First-principles data

Formula & Symmetry & Method & Result \\
\hline
Hg$_2$MgS$_3$ & P$\bar{3}$m1, trigonal & PET-OMAD-S (machine-learned potential) & cell volume 116.4 Å³; number of formula units Z 1; volume per atom 19.39 Å³ \\
L12 Ir$_3$Ti & - & SCAN+rVV10 & cell volume V (4 atoms) 54.80 Å³ \\
O$_6$Ru$_2$Sr & P$\bar{3}$1m, trigonal & DFT (PBEsol) & volume of the conventional unit cell (Z = 1) 121.3 Å³; volume per atom 13.48 Å³ \\
lithium magnesium phosphate & Pnma, orthorhombic & r2SCAN meta-GGA & unit-cell volume (Z = 4) 278.9 Å³; volume per atom 9.960 Å³ \\
Cu$_2$O$_3$Si & Cmc2$_1$, orthorhombic & DFT (PBE) & conventional cell volume (Z = 4) 301.6 Å³ \\
MgBeS2 & I-42d & HSE06 hybrid DFT & volume of the unit cell (16 atoms) 289.0 Å³ \\
CuLa$_{27}$Pt$_{17}$ & P1, triclinic & r2SCAN meta-GGA & conventional cell volume (Z = 1) 1258 Å³ \\
FePt$_3$ & P4/mmm, tetragonal & r2SCAN meta-GGA & conventional cell volume 58.58 Å³; number of formula units Z 1 \\